Formula	Symmetry	Functional	Remark	Result
PrPt3B	P4mm	DFT (r2SCAN)	-	unit-cell volume 82.80 Å³; number of formula units Z 1
CaZn2S2Te	P3m1	PET-MAD-S 1.6+D3(BJ) (machine-learned potential)	-	volume of the unit cell 154.6 Å³; number of atoms in the cell 6
As2O2Pt	R-3m	vdW-DF-cx	-	volume of the unit cell (hexagonal axes) 241.4 Å³; number of atoms in the cell 15
Hf2Pt9Sb	P4/mmm	DFT (r2SCAN)	-	unit cell volume (12 atoms) 195.6 Å³; volume per atom 16.30 Å³
Na2ThAs2	P-3m1	DFT (r2SCAN)	-	cell volume V (Z = 1) 131.9 Å³
double perovskite Ba2GdO6Sb	-	SevenNet-l3i5 (machine-learned potential)	-	volume of the conventional unit cell 631.1 Å³; number of atoms in the cell 40; volume per atom 15.78 Å³
Ag3NbS3Se	R3m	DFT (r2SCAN)	-	unit cell volume (hexagonal axes, 24 atoms) 676.4 Å³
AlBa4GaIn2O10	Imm2	rMS-RPBEl	-	unit cell volume 576.4 Å³; number of formula units Z 2; volume per atom 16.01 Å³
CoFe3N4	P-43m	PET-OMat-S (machine-learned potential)	-	unit cell volume (Z = 1) 75.71 Å³
VCrMo2N4	P-3m1	SevenNet-0 (machine-learned potential)	-	cell volume (Z = 1) 75.01 Å³
Ba2HIO	P1	MACE-MPA-0 (machine-learned potential)	-	cell volume (Z = 2) 306.2 Å³; volume per atom 30.62 Å³
CrP2Ta	P3m1	DFT (PBE)	-	conventional cell volume (4 atoms) 72.11 Å³
Al2CuLiSe4	I-42m	hybrid DFT (HSE06)	-	unit cell volume 356.0 Å³; number of formula units Z 2
NbO6Sc2Sr	R32	BLYP	-	volume of the unit cell (hexagonal axes, Z = 3) 409.0 Å³
NaAuCl2	P4/mmm	DFT (PBE)	-	cell volume V (Z = 1) 89.47 Å³; volume per atom 22.37 Å³
MoS4W	Pmmn	GFN1-xTB (tight binding)	doubtful: it relaxed to a cell whose proportions differ from the given one's by over 8%	unit cell volume 207.9 Å³; number of formula units Z 2
AlB2-type AgB2	-	DFT (PBEsol)	-	cell volume V 30.93 Å³; number of atoms in the cell 3
CaO6SiTe	P21/c	DFT (r2SCAN)	-	cell volume V 446.8 Å³; number of formula units Z 4; volume per atom 12.41 Å³
Al3CuTi2	Pm	DFT (PBEsol)	doubtful: it relaxed to a cell whose proportions differ from the given one's by over 8%	volume of the unit cell 91.14 Å³; number of formula units Z 1
As2K2Mo	R-3	DFT (r2SCAN)	-	unit-cell volume (hexagonal axes) 1251 Å³; number of formula units Z 9
ordered AgIn0.5Ga0.5S0.5Se1.5	P1	PET-OMAD-S (machine-learned potential)	-	unit cell volume (8 atoms) 198.8 Å³
ordered Mg3Al0.5In0.5	P4/mmm	PET-OMat-S (machine-learned potential)	-	volume of the conventional unit cell 174.5 Å³; number of atoms in the cell 8
Al2La2Se	R-3m	hybrid DFT (HSE06)	-	volume of the conventional unit cell (hexagonal axes) 399.5 Å³; number of atoms in the cell 15
hexagonal In2S4Zn	P-3m1	HSE06+D3	-	unit cell volume (14 atoms) 328.4 Å³
As4In2SnZn	I-42m	SG4	-	cell volume 424.5 Å³; number of atoms in the cell 16
AsBiTe3	R3m	r2SCAN+D4	-	unit cell volume (hexagonal axes, 15 atoms) 477.4 Å³
Dy3PdIn5	P-62m	MACE-MPA-0 (machine-learned potential)	-	unit cell volume (9 atoms) 220.9 Å³
Sn3GeSi2N8	Pm	PBE+D3(BJ)	-	conventional cell volume (14 atoms) 195.1 Å³; volume per atom 13.94 Å³
CaRu2P2	I4/mmm	r2SCAN+rVV10	-	volume of the conventional unit cell 159.2 Å³; number of formula units Z 2
CaTiAs2O8	P-3	MACE-MPA-0 (machine-learned potential)	doubtful	volume of the unit cell 169.0 Å³; number of atoms in the cell 12
BaInKP2	P-4m2	PET-OMAD-S (machine-learned potential)	-	unit cell volume 186.6 Å³; number of formula units Z 1; volume per atom 37.32 Å³
AlAs	-	optB88-vdW	-	unit-cell volume 191.4 Å³; number of atoms in the cell 8